DFT results

| compound | symmetry | method | result |
|---|---|---|---|
| tetragonal Sr₃SnS₄ | I4/mmm, No. 139 | HSE06 | theoretical minimum direct energy gap 1.46 eV; theoretical SOC-corrected band gap 1.31 eV; theoretical E_g^dir (with SOC) 1.34 eV |
| tetragonal MgNbMoO₆ | P4₂nm, No. 102 | HSE06 | theoretical minimum direct energy gap 1.91 eV |
| monoclinic K₃CuMg₂F₉ | C2/m, No. 12 | HSE06 | theoretical minimum direct energy gap 4.48 eV |
| trigonal PbCdTeO₆ | P3̄1c, No. 163 | r2SCAN+rVV10 | theoretical minimum direct energy gap 1.34 eV |